r2SCAN run on monoclinic Pd2Au3In2 (space group C2/m) finished: energy above hull = 15 meV/atom, cohesive energy = 3.66 eV/atom, states at Fermi level = 0.28 per eV per atom, unenhanced Sommerfeld coefficient = 4.55 mJ/(mol K²), density = 13.93 g/cm³, formation energy with spin-orbit coupling = -0.340 eV/atom
r2SCAN run on tetragonal Ca2YZn2 (space group P4/mbm) finished: energy above hull = 99 meV/atom, cohesive energy = 2.42 eV/atom, states at Fermi level = 0.77 per eV per atom, unenhanced Sommerfeld coefficient = 9.10 mJ/(mol K²), density = 3.64 g/cm³
r2SCAN run on trigonal HfZr3In2C2 (space group P3m1) finished: energy above hull = 1 meV/atom, cohesive energy = 6.26 eV/atom, states at Fermi level = 0.25 per eV per atom, unenhanced Sommerfeld coefficient = 4.72 mJ/(mol K²), density = 8.05 g/cm³, formation energy with spin-orbit coupling = -0.831 eV/atom
r²SCAN+rVV10 run on monoclinic Ba6Se5 (space group C2/m) finished: energy above hull = 34 meV/atom, cohesive energy = 4.59 eV/atom, states at Fermi level = 0.40 per eV per atom, unenhanced Sommerfeld coefficient = 10.3 mJ/(mol K²), density = 4.73 g/cm³
r2SCAN run on orthorhombic V5Al (space group Cmmm) finished: energy above hull = 32 meV/atom, cohesive energy = 4.65 eV/atom, states at Fermi level = 0.79 per eV per atom, unenhanced Sommerfeld coefficient = 11.16 mJ/(mol K²), density = 5.59 g/cm³
r²SCAN+rVV10 run on rhombohedral In8GaBi6 (space group R-3) finished: energy above hull = 82 meV/atom, cohesive energy = 2.58 eV/atom, states at Fermi level = 0.33 per eV per atom, unenhanced Sommerfeld coefficient = 11.6 mJ/(mol K²), density = 7.92 g/cm³, formation energy with spin-orbit coupling = 0.073 eV/atom
r2SCAN run on cubic Ca2AgSi (space group Fm-3m) finished: energy above hull = 77 meV/atom, cohesive energy = 3.31 eV/atom, states at Fermi level = 0.49 per eV per atom, unenhanced Sommerfeld coefficient = 4.64 mJ/(mol K²), density = 3.79 g/cm³
r2SCAN run on cubic Cu3MoS4 (space group P-43m) finished: energy above hull = 83 meV/atom, cohesive energy = 4.09 eV/atom, states at Fermi level = 0.67 per eV per atom, unenhanced Sommerfeld coefficient = 12.72 mJ/(mol K²), density = 4.25 g/cm³
r2SCAN run on tetragonal Nb5GaSi2 (space group I4/mcm) finished: energy above hull = 70 meV/atom, cohesive energy = 6.13 eV/atom, states at Fermi level = 0.64 per eV per atom, unenhanced Sommerfeld coefficient = 12.08 mJ/(mol K²), density = 7.53 g/cm³
r2SCAN run on trigonal Sc4CNS2 (space group P-3m1) finished: energy above hull = 43 meV/atom, cohesive energy = 6.14 eV/atom, states at Fermi level = 0.27 per eV per atom, unenhanced Sommerfeld coefficient = 5.20 mJ/(mol K²), density = 3.78 g/cm³
r²SCAN+U+rVV10 run on monoclinic NaCu2HgCl6 (space group C2/c) finished: energy above hull = 50 meV/atom, states at Fermi level = 0.23 per eV per atom, unenhanced Sommerfeld coefficient = 5.4 mJ/(mol K²), density = 3.97 g/cm³, formation energy with spin-orbit coupling = -0.964 eV/atom
r2SCAN run on tetragonal LaAu4Zn2 (space group I4/mmm) finished: energy above hull = 0.0 meV/atom, cohesive energy = 3.51 eV/atom, states at Fermi level = 0.41 per eV per atom, unenhanced Sommerfeld coefficient = 6.72 mJ/(mol K²), density = 13.19 g/cm³, formation energy with spin-orbit coupling = -0.584 eV/atom
r2SCAN run on cubic HfV4In (space group F-43m) finished: energy above hull = 87 meV/atom, cohesive energy = 4.57 eV/atom, states at Fermi level = 0.87 per eV per atom, unenhanced Sommerfeld coefficient = 12.36 mJ/(mol K²), density = 8.37 g/cm³, formation energy with spin-orbit coupling = -0.001 eV/atom
r2SCAN run on orthorhombic Ca2AlGe3 (space group Pnma) finished: energy above hull = 21 meV/atom, cohesive energy = 3.80 eV/atom, states at Fermi level = 0.18 per eV per atom, unenhanced Sommerfeld coefficient = 2.58 mJ/(mol K²), density = 3.94 g/cm³
r2SCAN run on hexagonal AmZn5 (space group P6/mmm) finished: energy above hull = 0.0 meV/atom, cohesive energy = 1.87 eV/atom, states at Fermi level = 0.41 per eV per atom, unenhanced Sommerfeld coefficient = 5.88 mJ/(mol K²), density = 9.14 g/cm³, formation energy with spin-orbit coupling = -0.263 eV/atom
r2SCAN run on Pd4Au3Al2 (space group C2/m) finished: energy above hull = 86 meV/atom, cohesive energy = 4.24 eV/atom, states at Fermi level = 0.31 per eV per atom, unenhanced Sommerfeld coefficient = 6.66 mJ/(mol K²), density = 12.66 g/cm³, formation energy with spin-orbit coupling = -0.484 eV/atom
r2SCAN run on hexagonal HoNiIn (space group P-62m) finished: energy above hull = 5 meV/atom, states at Fermi level = 0.87 per eV per atom, unenhanced Sommerfeld coefficient = 6.15 mJ/(mol K²), density = 9.56 g/cm³
r2SCAN run on monoclinic Pd12Pt5Au (space group C2/m) finished: energy above hull = 16 meV/atom, cohesive energy = 4.53 eV/atom, states at Fermi level = 1.32 per eV per atom, unenhanced Sommerfeld coefficient = 56.0 mJ/(mol K²), density = 14.89 g/cm³, formation energy with spin-orbit coupling = -0.031 eV/atom
r²SCAN+rVV10 run on monoclinic HfTi4Te8 (space group C2) finished: energy above hull = 77 meV/atom, cohesive energy = 4.39 eV/atom, states at Fermi level = 0.49 per eV per atom, unenhanced Sommerfeld coefficient = 14.9 mJ/(mol K²), density = 6.56 g/cm³, formation energy with spin-orbit coupling = -0.812 eV/atom
r2SCAN run on tetragonal CrRu4Al3 (space group P4/mmm) finished: energy above hull = 14 meV/atom, cohesive energy = 5.47 eV/atom, states at Fermi level = 0.60 per eV per atom, unenhanced Sommerfeld coefficient = 11.28 mJ/(mol K²), density = 8.45 g/cm³
r2SCAN run on cubic SrAu4Sn12 (space group Im-3) finished: energy above hull = 15 meV/atom, cohesive energy = 3.40 eV/atom, states at Fermi level = 0.35 per eV per atom, unenhanced Sommerfeld coefficient = 14.1 mJ/(mol K²), density = 8.52 g/cm³, formation energy with spin-orbit coupling = -0.206 eV/atom
r²SCAN+rVV10 run on tetragonal YScTe (space group P4/nmm) finished: energy above hull = 0.0 meV/atom, cohesive energy = 4.74 eV/atom, states at Fermi level = 0.45 per eV per atom, unenhanced Sommerfeld coefficient = 3.21 mJ/(mol K²), density = 5.80 g/cm³, formation energy with spin-orbit coupling = -1.050 eV/atom
r2SCAN run on cubic ScIrPdSn (space group F-43m) finished: energy above hull = 50 meV/atom, cohesive energy = 5.41 eV/atom, states at Fermi level = 0.59 per eV per atom, unenhanced Sommerfeld coefficient = 5.60 mJ/(mol K²), density = 11.25 g/cm³, formation energy with spin-orbit coupling = -0.763 eV/atom
r2SCAN run on ScCu3Ga2 (space group P63/mmc) finished: energy above hull = 35 meV/atom, cohesive energy = 3.88 eV/atom, states at Fermi level = 0.30 per eV per atom, unenhanced Sommerfeld coefficient = 4.26 mJ/(mol K²), density = 7.20 g/cm³
r2SCAN run on orthorhombic PdAuGa3 (space group Immm) finished: energy above hull = 67 meV/atom, cohesive energy = 3.54 eV/atom, states at Fermi level = 0.31 per eV per atom, unenhanced Sommerfeld coefficient = 3.65 mJ/(mol K²), density = 10.01 g/cm³, formation energy with spin-orbit coupling = -0.339 eV/atom
r²SCAN+rVV10 run on monoclinic CsCu2PdCl8 (space group C2/m) finished: energy above hull = 94 meV/atom, cohesive energy = 2.97 eV/atom, states at Fermi level = 0.24 per eV per atom, unenhanced Sommerfeld coefficient = 6.7 mJ/(mol K²), density = 3.52 g/cm³
r2SCAN run on HfZr2Ni3PdAs4 (space group Pm) finished: energy above hull = 47 meV/atom, cohesive energy = 5.13 eV/atom, states at Fermi level = 0.16 per eV per atom, unenhanced Sommerfeld coefficient = 4.1 mJ/(mol K²), density = 8.62 g/cm³, formation energy with spin-orbit coupling = -0.835 eV/atom
r2SCAN run on tetragonal EuPt2H6 (space group P4/mmm) finished: energy above hull = 61 meV/atom, cohesive energy = 3.44 eV/atom, states at Fermi level = 0.27 per eV per atom, unenhanced Sommerfeld coefficient = 5.76 mJ/(mol K²), density = 9.57 g/cm³, formation energy with spin-orbit coupling = -0.368 eV/atom
r2SCAN run on cubic Sr2RhCuZn6 (space group Fm-3m) finished: energy above hull = 87 meV/atom, cohesive energy = 2.40 eV/atom, states at Fermi level = 0.30 per eV per atom, unenhanced Sommerfeld coefficient = 7.1 mJ/(mol K²), density = 5.77 g/cm³
r2SCAN run on Y4RuIr (space group P21/c) finished: energy above hull = 60 meV/atom, cohesive energy = 5.47 eV/atom, states at Fermi level = 0.47 per eV per atom, unenhanced Sommerfeld coefficient = 6.72 mJ/(mol K²), density = 6.82 g/cm³, formation energy with spin-orbit coupling = -0.476 eV/atom
r2SCAN run on tetragonal Ru2GaAl (space group P4/mmm) finished: energy above hull = 0.0 meV/atom, cohesive energy = 5.28 eV/atom, states at Fermi level = 0.84 per eV per atom, unenhanced Sommerfeld coefficient = 7.88 mJ/(mol K²), density = 9.29 g/cm³
r2SCAN run on triclinic Ti4Ta2Nb2Mo (space group P-1) finished: energy above hull = 43 meV/atom, cohesive energy = 5.91 eV/atom, states at Fermi level = 1.27 per eV per atom, unenhanced Sommerfeld coefficient = 26.82 mJ/(mol K²), density = 8.91 g/cm³, formation energy with spin-orbit coupling = -0.012 eV/atom